Computed values

Q: What does r2SCAN give for Mg₃Ru₂CuSn₃ (space group #189)?
A: The free-carrier plasma energy without interband screening is 3.41 eV, the lowest unscreened intraband plasma energy over electric-field directions is 3.21 eV, the lowest bulk plasmon energy is 16.27 eV, the absorptance averaged over the solar spectrum in the opaque limit is 48 %, the daylight transmittance of a 10 nm film is 30 % and the width of the photon-energy range with hyperbolic dispersion is 0.00 eV.